{"formula": "β-zirconium nitride chloride", "case": "two-dimensional crystal, 1-layer slab", "xc": "PBE+D3(BJ)", "energy of cleavage [J m⁻²]": 0.3}
{"formula": "Hf₂ZrS₆", "sg": "C2/m", "case": "two-dimensional crystal, 1-layer slab", "xc": "PET-OMAD-S+D3(BJ) (machine-learned potential)", "energy of cleavage [J m⁻²]": 0.7}
{"formula": "BiSbSe₃", "sg": "R3m", "case": "two-dimensional crystal, N = 2 layers", "xc": "rev-vdW-DF2", "energy of cleavage [J m⁻²]": 0.4}
{"formula": "1T-hafnium diselenide", "case": "two-dimensional crystal, N = 2 layers", "xc": "PBE+D3(BJ)", "energy of cleavage [J m⁻²]": 0.5}
{"formula": "HfTiSe4", "sg": "C2/m", "case": "sheet, 2 layers", "xc": "rVV10", "energy of cleavage [J m⁻²]": 0.4}
{"formula": "2H-lanthanum dibromide", "case": "two-dimensional crystal, 1-layer slab", "xc": "PBE+D3(BJ)", "energy of cleavage [J m⁻²]": 0.2}
{"formula": "1T-titanium diselenide", "case": "two-dimensional crystal, N = 2 layers", "xc": "PBE+D3(BJ)", "energy of cleavage [J m⁻²]": 0.6}
{"formula": "PbSnO₂", "sg": "P4/nmm", "case": "two-dimensional crystal, 1-layer slab", "xc": "LDA", "energy of cleavage [J m⁻²]": 0.4}